Calculated properties

Formula  Symmetry  Functional  Remark  Result
GdMgIn  P-62m, No. 189  r²SCAN+rVV10  the magnetic order is undecided  total magnetic moment 0.00 μB/formula unit
AgAuRu₂Se₅  Cm, No. 8  r²SCAN+rVV10  -  M_tot 0.00 μB per formula unit
LiYSiO₄  I-4, No. 82  r2SCAN  -  total magnetic moment 0.00 μB/formula unit
Zr₂CrMn₂Fe  C2/m, No. 12  PBEsol  doubtful; another spin order may be lower  total magnetic moment 2.66 μB/formula unit
CaAgF₅  P-1, No. 2  r2SCAN  the magnetic order is undecided  magnetic moment 1.00 μB per formula unit
Ti3Zn2O  P4132  r2SCAN  -  total magnetic moment 1.57 μB/formula unit
RaMoF₆  R-3m, No. 166  LMBJ  another spin order may be lower  total magnetization per formula unit 2.0 μB
CoPt₈  I4/mmm, No. 139  WC  -  net magnetic moment 3.92 μB per formula unit
KVP₂S₇  C2, No. 5  r2SCAN  -  net magnetic moment 0.00 μB per formula unit
Rb₂NaSbSe₄  I-42m, No. 121  r²SCAN+rVV10  -  magnetic moment per formula unit 0.00 μB
La6ZnSi2  Ama2  r2SCAN  -  net moment 0.00 μB/formula unit
ZnNbF₆  P2₁/c, No. 14  r²SCAN+rVV10  -  total magnetic moment per formula unit 0.00 μB
Mo₅B₂As  I4/mcm, No. 140  r²SCAN+rVV10  -  total magnetic moment 0.00 μB per formula unit
In2Te3  R3m  r²SCAN+rVV10  -  net moment per formula unit 0.00 μB
Ge₃Se₄  P2₁2₁2₁, No. 19  r²SCAN+rVV10  -  magnetic moment 0.00 μB/formula unit
CsFeF₄  I4₁/a, No. 88  r²SCAN+U  -  net moment 0.00 μB/formula unit
Cs₂Zn₃TeS₃  Cc, No. 9  r²SCAN+rVV10  -  magnetic moment 0.00 μB per formula unit
jadeite (NaAlSi2O6)  C2/c  r2SCAN  -  M_tot 0.00 μB per formula unit
Ca₂Pd₃O₈  C2/m, No. 12  r2SCAN  -  net moment 0.00 μB/formula unit
AgZn₂Al  R-3m, No. 166  PBEsol  -  magnetic moment per formula unit 0.00 μB
Ni₄AsTe₇  P3m1, No. 156  r2SCAN  -  total magnetic moment 0.00 μB per formula unit
rhombohedral Ca₃SiO₅  -  PBE0  -  total magnetic moment 0.00 μB per formula unit
Cu2Mo(NH3)4(CN)8  Fdd2  r²SCAN+rVV10  -  total magnetic moment per formula unit 2.00 μB
Ti₂MoB₂  P4/mbm, No. 127  r2SCAN  -  total spin moment per formula unit 0.00 μB
Mn3Fe3Sn2  P-6m2  LDA  another spin order may be lower  magnetic moment 10.95 μB/formula unit
ZnFe₂O₄  I4₁/amd, No. 141  HSE06  -  magnetic moment 0.00 μB/formula unit
ZrSe₅  Cmcm, No. 63  r²SCAN+D4  -  M_tot 0.00 μB per formula unit
Zn₂C₈O₈N₁₂H₂₀BrCl₃  P1, No. 1  HSE06+D3  -  magnetic moment 0.00 μB/formula unit
Co₂CN  P-6m2, No. 187  PBEsol  -  total spin moment per formula unit 0.00 μB
CsPb₂Br₅  P4/mbm, No. 127  r²SCAN+rVV10  -  total spin moment 0.00 μB per formula unit
LaIrSi₃  I4mm, No. 107  r2SCAN  -  total magnetic moment per formula unit 0.00 μB
Mg2IrH7  Fm-3m  r2SCAN  -  net magnetic moment 0.00 μB per formula unit